First-principles data

- intermetallic WCoNi₂ [#119]: r²SCAN N(E_F) 0.61 per eV per atom
- Si(111) contacted by Sc₅Si₃, with Sr segregated at the interface: r²SCAN γ_int 0.63 J/m²
- intermetallic NbPt₉In₂ [#123]: r²SCAN main component V_zz of the EFG tensor at Nb 0.27 ×10²¹ V/m², asymmetry parameter of the electric field gradient at Nb 0.00, Nb NQCC (absolute value) 2.08 MHz, highest nuclear quadrupole resonance frequency of niobium 0.347 MHz, main component V_zz of the EFG tensor at In 1.35 ×10²¹ V/m², asymmetry parameter of the electric field gradient at In 0.00
- intermetallic Ti₂IrPd [#225]: r²SCAN Ti-3d N(E_F) per eV per Ti atom 1.24, Ir-5d N(E_F) per eV per Ir atom 0.26, Pd-4d N(E_F) per eV per Pd atom 0.41